Simulation summary

| Crystal | Symmetry | Method | Remark | Result |
|---|---|---|---|---|
| YbClF | P4/nmm | r2SCAN + spin-orbit coupling | The undoped crystal's own electrons and holes change the coefficient by 10 μV/K or more up to 10¹⁹ per cm³ at 300 K, up to 10²¹ at 600 K and up to 10²¹ at 900 K, and the second set's often at heavier doping and lower temperature too. Those values, of which some even have their sign reversed, hang on the gap, and on giving electrons and holes the same relaxation time. r2SCAN usually makes a gap too narrow. HSE06 gives these bands a gap of 2.61 eV; The holes are so heavy that they may hop rather than move in bands, which the calculation assumes | S (undoped, τ ∝ 1/DOS, 600 K) -289 μV/K; S (undoped, τ ∝ 1/DOS, 900 K) -181 μV/K |
| monoclinic Li3YNp2Se6 | C2/m | DFT (r2SCAN) | - | mean atoms-in-molecules (AIM) basin volume for Li 4.2 Å³; mean atoms-in-molecules (AIM) basin volume for Y 15.1 Å³; mean atoms-in-molecules (AIM) basin volume for Np 21.7 Å³; mean atoms-in-molecules (AIM) basin volume for Se 36.5 Å³ |